When a barium-on-rubidium substitution in monoclinic RbTaO3 (4i site at (0.34, 0, 0.26)) is calculated with r2SCAN with HSE06 band edges (remark: further charges may be stable), the no. of unpaired e⁻ (charge +1) is 0.00 and the no. of unpaired e⁻ (charge 0) is 1. When the bismuth vacancy in alpha-Bi2O2(SeO3) (Wyckoff site 4c, atomic coordinates 0.38, 0.25, 0.47) is calculated with r2SCAN+rVV10 with HSE06 band edges (remark: further charges may be stable), the no. of unpaired e⁻ (charge +1) is 2, the no. of unpaired e⁻ (charge 0) is 1 and the no. of unpaired e⁻ (charge -3) is 0.00. When an iron-on-calcium substitution in monoclinic Ca6Sb2AsP (space group P21/c) (4e site (0.37, 0.05, 0.25)) is calculated with r2SCAN+rVV10 with HSE06 band edges, the no. of unpaired e⁻ (charge +2) is 4, the no. of unpaired e⁻ (charge +1) is 5, the no. of unpaired e⁻ (charge 0) is 4 and the no. of unpaired e⁻ (charge -1) is 3. We ran r2SCAN with HSE06 band edges on F on O's site in TiSnO4 (space group I41md) (site 8b at 0 0.2 0.24) (remark: further charges may be stable) and found that its no. of unpaired e⁻ (charge +1) is 0.00 and its no. of unpaired e⁻ (charge 0) is 1. We ran r2SCAN with HSE06 band edges on a lanthanum-on-calcium substitution in orthorhombic CaGa2S4 (space group Fddd) (site at 0.12 0.12 0.12, multiplicity 8, Wyckoff letter a) (remark: further charges may be stable) and found that its no. of unpaired e⁻ (charge +1) is 0.00 and its no. of unpaired e⁻ (charge 0) is 1. We ran r2SCAN with HSE06 band edges on the oxygen vacancy in monoclinic Sr2V2O7 (space group C2/m) (Wyckoff site 2c, atomic coordinates 0, 0, 0.5) (remark: further charges may be stable) and found that its no. of unpaired e⁻ (charge +2) is 0.00, its no. of unpaired e⁻ (charge +1) is 1 and its no. of unpaired e⁻ (charge 0) is 0.00. When the hydrogen vacancy in monoclinic C6H2PO2F5 (space group P21) (site at 0.47 0.0 0.89, multiplicity 2, Wyckoff letter a) is calculated with r2SCAN+rVV10 with HSE06 band edges, the no. of unpaired e⁻ (charge +1) is 0.00, the no. of unpaired e⁻ (charge 0) is 1 and the no. of unpaired e⁻ (charge -1) is 0.00. We ran r2SCAN with HSE06 band edges on a rubidium self-interstitial in orthorhombic Rb4Mg3H10 (space group Cmce) (remark: further charges may be stable) and found that its no. of unpaired e⁻ (charge +1) is 0.00 and its no. of unpaired e⁻ (charge 0) is 1. We ran r2SCAN with HSE06 band edges on O on P's site in In3GaP4 (space group P-43m) and found that its no. of unpaired e⁻ (charge +1) is 0.00, its no. of unpaired e⁻ (charge 0) is 1 and its no. of unpaired e⁻ (charge -1) is 0.00. We ran r2SCAN with HSE06 band edges on a nitrogen-on-oxygen substitution in orthorhombic LaGaOS2 (space group Pbcm) (remark: further charges may be stable) and found that its no. of unpaired e⁻ (charge 0) is 1 and its no. of unpaired e⁻ (charge -1) is 0.00. When N on O's site in β-Zn2P2O7 (space group C2/m) (site 2c at 0 0 0.5) is calculated with r2SCAN with HSE06 band edges, the no. of unpaired e⁻ (charge +1) is 0.00, the no. of unpaired e⁻ (charge 0) is 1 and the no. of unpaired e⁻ (charge -1) is 0.00. We ran r2SCAN with HSE06 band edges on an oxygen self-interstitial in beta-NaGaO2 and found that its no. of unpaired e⁻ (charge +1) is 1, its no. of unpaired e⁻ (charge 0) is 0.00, its no. of unpaired e⁻ (charge -1) is 1 and its no. of unpaired e⁻ (charge -2) is 0.00. We ran r2SCAN+rVV10 with HSE06 band edges on a strontium self-interstitial in hexagonal SrCuSb (space group P63/mmc) (remark: further charges may be stable) and found that its no. of unpaired e⁻ (charge +2) is 0.00, its no. of unpaired e⁻ (charge +1) is 1 and its no. of unpaired e⁻ (charge 0) is 0.00. When Se vacancy in RuSe2 (space group Pa-3) is calculated with r2SCAN with HSE06 band edges, the no. of unpaired e⁻ (charge +2) is 0.00, the no. of unpaired e⁻ (charge +1) is 1 and the no. of unpaired e⁻ (charge 0) is 0.00. When Pd on Ca's site in CaPdP2O7 (space group Imma) is calculated with r2SCAN with HSE06 band edges (remark: further charges may be stable), the no. of unpaired e⁻ (charge 0) is 2 and the no. of unpaired e⁻ (charge -1) is 1. When a zirconium-on-lanthanum substitution in tetragonal La4Si2O7Se3 (space group I41/amd) (16h position, fractional coordinates 0, 0.01, 0.33) is calculated with r2SCAN with HSE06 band edges, the no. of unpaired e⁻ (charge +1) is 0.00, the no. of unpaired e⁻ (charge 0) is 1, the no. of unpaired e⁻ (charge -1) is 2 and the no. of unpaired e⁻ (charge -2) is 3. We ran r2SCAN+rVV10 with HSE06 band edges on a phosphorus-on-sulfur substitution in orpiment (As2S3) (4e site (0.17, 0.1, 0.15)) and found that its no. of unpaired e⁻ (charge +1) is 0.00, its no. of unpaired e⁻ (charge 0) is 1 and its no. of unpaired e⁻ (charge -1) is 0.00. When a lithium-on-magnesium substitution in orthorhombic MgZn2S3 (space group Imm2) is calculated with r2SCAN with HSE06 band edges (remark: further charges may be stable), the no. of unpaired e⁻ (charge 0) is 1 and the no. of unpaired e⁻ (charge -1) is 0.00. We ran r2SCAN with HSE06 band edges on Pd vacancy in Na2PdO2 (space group Immm) (remark: further charges may be stable) and found that its no. of unpaired e⁻ (charge 0) is 0.00, its no. of unpaired e⁻ (charge -1) is 1 and its no. of unpaired e⁻ (charge -2) is 0.00. We ran r2SCAN with HSE06 band edges on an antimony-on-germanium substitution in triclinic MgGe2O5 (space group P-1) (on the 1b lattice site at 0, 0, 0.5) and found that its no. of unpaired e⁻ (charge +1) is 0.00, its no. of unpaired e⁻ (charge 0) is 1 and its no. of unpaired e⁻ (charge -1) is 0.00. We ran r2SCAN with HSE06 band edges on a cerium-on-zinc substitution in monoclinic Zn2Ge2As3P (space group C2) and found that its no. of unpaired e⁻ (charge +1) is 1. When a nickel-on-tungsten substitution in 2H-WS2 is calculated with r2SCAN+rVV10 with HSE06 band edges, the no. of unpaired e⁻ (charge 0) is 0.00, the no. of unpaired e⁻ (charge -1) is 1 and the no. of unpaired e⁻ (charge -2) is 0.00. When a lithium-on-strontium substitution in monoclinic Sr6Y2Ga4O15 (space group C2) (site at 0 0 0, multiplicity 2, Wyckoff letter a) is calculated with r2SCAN with HSE06 band edges (remark: further charges may be stable), the no. of unpaired e⁻ (charge 0) is 1 and the no. of unpaired e⁻ (charge -1) is 0.00. When a rhenium-on-molybdenum substitution in 3R-MoS2 (space group R3m) is calculated with r2SCAN+rVV10 with HSE06 band edges, the no. of unpaired e⁻ (charge +1) is 0.00 and the no. of unpaired e⁻ (charge 0) is 1.